DFT results

We ran r2SCAN meta-GGA on ZnCuNi2 (P4/mmm) and found that its bandwidth of hyperbolic dispersion is 0.00 eV and its mean interband ε″ (800–2500 nm) is 29.

We ran DFT (PBEsol) on RhRu2YB2 (Cmmm) and found that its bulk modulus B0 is 237 GPa.